trigonal HgPdCl6 [P-31c, No. 163] by r²SCAN+rVV10 -> energy above hull (E_hull) 6 meV atom⁻¹, atomization energy per atom 2.32 eV per atom, theoretical density 4.32 g/cc, SOC-corrected formation energy -0.688 eV per atom
orthorhombic InP (indium monophosphide) [Cmc2_1, No. 36] by HSE -> computed bandgap energy 1.44 eV; vs experiment: InP (zincblende, F-43m): band gap = 1.34 eV (300 K, direct)
triclinic BiNbF10 [P-1, No. 2] by r²SCAN+rVV10 -> C45 0.0 GPa, C46 0.2 GPa, C56 1.2 GPa
monoclinic Ba3Bi4O [P2_1/c, No. 14] by r²SCAN+rVV10 -> C11 40.6 GPa, C12 18.0 GPa, C13 24.5 GPa, C22 37.2 GPa, C23 31.3 GPa, C33 48.3 GPa